Calculations on O on As's site in CdSiAsP (Cc) with r2SCAN with HSE06 band edges yield an emission FWHM at 300 K for hole capture in charge state -1 of 0.41 eV. With r2SCAN with HSE06 band edges, we obtain for barium substituting for rubidium in RbNa2TmF6 (No. 146) (remark: further charges may be stable) an emission FWHM at 300 K for hole capture in charge state 0 of 0.80 eV. Calculations on iron substituting for zinc in ordered ZnTe0.25Se0.75 (No. 215) with r2SCAN+rVV10 with HSE06 band edges yield a full width at half maximum of the emission band at 300 K for electron capture at charge +1 of 0.23 eV. With r2SCAN with HSE06 band edges, we obtain for beryllium substituting for carbon in 4H-carborundum (No. 186) (on the 2a site, fractional coordinates 0, 0, 0.19) (remark: further charges may be stable) an emission FWHM at 300 K for hole capture in charge state -1 of 0.42 eV. Calculations on niobium substituting for molybdenum in Na2LuMoO4(PO4) (No. 73) with r2SCAN with HSE06 band edges (remark: further charges may be stable) yield a full width at half maximum of the emission band at 300 K for electron capture at charge 0 of 0.74 eV. Calculations on sulfur substituting for fluorine in strontium hexafluorozirconate (No. 67) (on the 8m position with fractional coordinates 0, 0.08, 0.15) with r2SCAN with HSE06 band edges (remark: further charges may be stable) yield a full width at half maximum of the emission band at 300 K for electron capture at charge 0 of 0.80 eV. With r2SCAN+rVV10 with HSE06 band edges, we obtain for iron substituting for yttrium in BaYAgSe3 (No. 63) a full width at half maximum of the emission band at 300 K for electron capture at charge 0 of 0.31 eV. Calculations on nickel substituting for calcium in SrCa2Te3 (No. 71) with r2SCAN+rVV10 with HSE06 band edges yield a full width at half maximum of the emission band at 300 K for electron capture at charge 0 of 0.47 eV. Calculations on nitrogen substituting for oxygen in rhombohedral yttrium oxide fluoride with r2SCAN with HSE06 band edges yield a full width at half maximum of the emission band at 300 K for electron capture at charge 0 of 0.67 eV. With r2SCAN with HSE06 band edges, we obtain for lithium substituting for zinc in melilite-type Ba2ZnGe2O7 a full width at half maximum of the emission band at 300 K for electron capture at charge 0 of 0.73 eV. Calculations on aluminum substituting for silicon in Ba4MgSi2N6 (No. 70) with r2SCAN with HSE06 band edges (remark: further charges may be stable) yield a full width at half maximum of the emission band at 300 K for electron capture at charge 0 of 0.50 eV. With r2SCAN with HSE06 band edges, we obtain for N on O's site in InGa3O6 (Cm) (site 2a at 0.31 0 0.41) (remark: The perfect crystal gains by a distortion that a defect or a carrier set off in another calculation, so it is probably unstable at 0 K, and these numbers are for the undistorted form) a full width at half maximum of the emission band at 300 K for electron capture at charge 0 of 0.62 eV. With r2SCAN+rVV10 with HSE06 band edges, we obtain for nitrogen substituting for selenium in rocksalt calcium monoselenide a full width at half maximum of the emission band at 300 K for electron capture at charge 0 of 0.53 eV. Calculations on aluminum substituting for silicon in iron disilicide (No. 64) (16g site at (0.13, 0.04, 0.73)) with r2SCAN with HSE06 band edges yield a full width at half maximum of the emission band at 300 K for electron capture at charge 0 of 0.27 eV. With r2SCAN+rVV10 with HSE06 band edges, we obtain for a gallium-on-zinc antisite in La3ZnGaSe7 (No. 173) an emission FWHM at 300 K for hole capture in charge state -1 of 0.37 eV. With r2SCAN with HSE06 band edges, we obtain for interstitial Ge in Mg6GeO8 (Fm-3m) (remark: further charges may be stable) an emission FWHM at 300 K for hole capture in charge state 0 of 0.75 eV. Calculations on bromine substituting for sulfur in pyrite-type ruthenium disulphide with r2SCAN with HSE06 band edges (remark: further charges may be stable) yield an emission FWHM at 300 K for hole capture in charge state 0 of 0.26 eV. Calculations on interstitial scandium in delafossite AgScO2 with r2SCAN with HSE06 band edges yield an emission FWHM at 300 K for hole capture in charge state +2 of 0.45 eV. With r2SCAN with HSE06 band edges, we obtain for Li vacancy in Li2O2 (C2/m) (remark: further charges may be stable) a full width at half maximum of the emission band at 300 K for electron capture at charge 0 of 0.87 eV. With r2SCAN with HSE06 band edges, we obtain for nickel substituting for magnesium in Mg3Al14O24 (No. 8) (on the 2a site, fractional coordinates 0.17, 0, 0.42) (remark: further charges may be stable) a full width at half maximum of the emission band at 300 K for electron capture at charge +1 of 0.75 eV. With HSE06 hybrid DFT, we obtain for manganese substituting for hafnium in monoclinic hafnium dioxide a full width at half maximum of the emission band at 300 K for electron capture at charge -1 of 0.84 eV. With r2SCAN with HSE06 band edges, we obtain for an aluminum-on-sulfur antisite in chalcopyrite silver aluminum disulfide (No. 122) (remark: further charges may be stable) an emission FWHM at 300 K for hole capture in charge state 0 of 0.33 eV. Calculations on interstitial hafnium in HfSnO4 (No. 65) with r2SCAN with HSE06 band edges (remark: further charges may be stable) yield an emission FWHM at 300 K for hole capture in charge state +2 of 0.69 eV. With r2SCAN with HSE06 band edges, we obtain for an oxygen-site vacancy in Ga2Al2As2O9 (No. 55) (on the 2c site with fractional coordinates (0, 0.5, 0)) an emission FWHM at 300 K for hole capture in charge state -1 of 0.61 eV. Calculations on manganese substituting for niobium in barium aluminum niobate (No. 225) with r2SCAN with HSE06 band edges yield an emission FWHM at 300 K for hole capture in charge state -2 of 0.67 eV. With r2SCAN+rVV10 with HSE06 band edges, we obtain for tin substituting for indium in InGaS3 (No. 36) an emission FWHM at 300 K for hole capture in charge state 0 of 0.37 eV. Calculations on interstitial O in Fr2ZrW3O12 (C2) with r2SCAN with HSE06 band edges yield a full width at half maximum of the emission band at 300 K for electron capture at charge +1 of 0.79 eV. Calculations on a strontium-on-yttrium antisite in strontium yttrate (No. 62) (on the 4c site with fractional coordinates (0.08, 0.25, 0.39)) with HSE06 hybrid DFT (remark: further charges may be stable) yield a full width at half maximum of the emission band at 300 K for electron capture at charge 0 of 0.62 eV. With r2SCAN with HSE06 band edges, we obtain for an oxygen-site vacancy in La4Al2O9 (No. 14) (4e site (0.43, 0, 0.11)) (remark: further charges may be stable) an emission FWHM at 300 K for hole capture in charge state +1 of 0.57 eV. With r2SCAN with HSE06 band edges, we obtain for magnesium substituting for lanthanum in Ba2LaTaO6 (No. 12) a full width at half maximum of the emission band at 300 K for electron capture at charge 0 of 0.66 eV. With HSE06 hybrid DFT, we obtain for a nickel interstitial in aluminium nitride an emission FWHM at 300 K for hole capture in charge state 0 of 0.68 eV. With r2SCAN with HSE06 band edges, we obtain for O vacancy in Lu2SiO5 (P21/c) (site 4e at 0.4 0.7 0.5) (remark: further charges may be stable) a full width at half maximum of the emission band at 300 K for electron capture at charge +1 of 0.76 eV.